Calculated properties

r²SCAN+rVV10 run on half-Heusler BiNdPd (remark: 4f levels left out) finished: energy above hull = 0.0 meV/atom, density = 9.77 g/cm³, formation energy with spin-orbit coupling = -1.035 eV/atom
HSE06+SOC run on PSr [P-62m] finished: undoped Seebeck coefficient (600 K) = -357 μV/K, undoped Seebeck coefficient (900 K) = -245 μV/K
r²SCAN+rVV10 run on C10H9ClN2O6 [P-1] finished: field gradient Vzz (Cl) = 38.6 ×10²¹ V/m², field gradient's asymmetry (Cl) = 0.21, quadrupole coupling size (Cl) = 76.3 MHz, highest NQR line (Cl) = 38.4 MHz
r²SCAN run on Au4GaGe3Sr2 [P-4m2] finished: elastic constant (C11) = 123 GPa, elastic constant (C12) = 42.3 GPa, elastic constant (C13) = 69.4 GPa, elastic constant (C33) = 121 GPa, elastic constant (C44) = 32.8 GPa, elastic constant (C66) = 20.4 GPa
r²SCAN run on AcAgO8Se2 [P-1] finished: electrons per atom (filled shells, Ag 4d) = 9.9, band centre from the valence band top (filled shells, Ag 4d) = -0.61 eV, electrons per atom (filled shells, Ac 6d) = 1.0, band centre from the valence band top (filled shells, Ac 6d) = -4.22 eV, electrons per atom (filled shells, Ac 5f) = 0.4, band centre from the valence band top (filled shells, Ac 5f) = -3.63 eV
r²SCAN+rVV10 with HSE06 band edges run on trigonal MgBe2N2 (10-11)/hexagonal GaN (10-10) interface finished: valence offset (film less substrate) = 0.207 eV, conduction offset (film less substrate) = 2.43 eV
r²SCAN+rVV10 run on As2CaP [P-1] finished: bulk modulus = 52 GPa
HSE run on orthorhombic LaO3Y, Ba_Y, with 25% barium finished: computed widest gap near the Fermi level = 3.211 eV, computed gap between filled and empty levels = 2.294 eV, net spin moment of the cell = 1 μB, largest spin moment on one atom = 0.549 μB